Calculated properties

## Co3ZnB [Pm-3m]
DFT-r2SCAN results
cell volume: 55.20 Å³
number of formula units Z: 1

## hexagonal diamond silicon [P6_3/mmc]
DFT-PBEsol results
cell volume V (4 atoms): 80.44 Å³
volume per atom: 20.11 Å³

## tetragonal Ru2Ge3
DFT-HSE06 results
cell volume: 300.6 Å³
number of atoms in the cell: 20
volume per atom: 15.03 Å³

## Pd4Au5 [C2/m]
vdW-DF results
volume of the unit cell: 323.6 Å³
number of atoms in the cell: 18
volume per atom: 17.98 Å³

## K4CaPu3O12 [Im-3m]
DFT-r2SCAN results
volume of the conventional unit cell: 615.6 Å³
number of atoms in the cell: 40

## Nb5Si2As [I4/mcm]
r2SCAN+rVV10 results
unit cell volume (32 atoms): 515.8 Å³

## CrFe5In2 [I4/mmm]
PET-OMat-S (machine-learned potential) results
unit cell volume (Z = 2): 225.5 Å³

## K2InGaSb2 [Cm]
DFT-r2SCAN results
volume of the unit cell: 413.6 Å³
number of formula units Z: 2

## In2GaAlP4 [Cm]
SevenNet-0 (machine-learned potential) results
cell volume: 377.3 Å³
number of formula units Z: 2
volume per atom: 23.58 Å³

## Cd3Hg3S4Te2 [P3m1]
OFR2 results
unit cell volume: 338.2 Å³
number of formula units Z: 1
volume per atom: 28.18 Å³

## KRb3H4 [Pm-3m]
DFT-PBE results
volume of the unit cell: 214.6 Å³
number of formula units Z: 1
volume per atom: 26.82 Å³

## NaFeCuAsTe [P3m1]
DFT-r2SCAN results
volume of the conventional unit cell: 108.8 Å³
number of formula units Z: 1
volume per atom: 21.75 Å³